Computed values

Calculations on Mg on In's site next to interstitial F in bixbyite In2O3 (Ia-3) with HSE06 (remark: Mg_In–F_i(0) can rearrange into a lower defect; Mg_In–F_i can rearrange into a lower defect; F_i can rearrange into a lower defect) yield a binding energy of the complex for Mg_In⁰ + F_i⁰ ⇌ (Mg_In-F_i)⁰ (> 0 is attractive) of 0.34 eV. With PBEsol+U, we obtain for NiF3 (Pm-3m) a lowest q = 0 optical phonon frequency ν_opt (minus sign if imaginary) of 105.2 cm-1. Calculations on La2AgAuSn2 (P3m1) with r2SCAN yield a mean La Bader volume of 23.4 Å^3, a mean Ag Bader volume of 24.8 Å^3, a mean Au Bader volume of 28.7 Å^3 and a mean Sn Bader volume of 29.6 Å^3. Calculations on n-type carriers in LiBiPd2O4 (P4/nmm, No. 129) with r2SCAN + SOC (remark: The undoped crystal's own electrons and holes change the coefficient by 10 μV/K or more up to 10¹⁸ per cm³ at 600 K and up to 10¹⁹ at 900 K, and the second set's often at heavier doping and lower temperature too. Those values hang on the gap, and on giving electrons and holes the same relaxation time. r2SCAN usually makes a gap too narrow. HSE06 gives these bands a gap of 1.66 eV) yield a maximum PF/τ at 300 K of 5.7 ×10¹⁰ W/(m K² s), a maximum PF/τ at 600 K of 15 ×10¹⁰ W/(m K² s) and a maximum PF/τ at 900 K of 26 ×10¹⁰ W/(m K² s).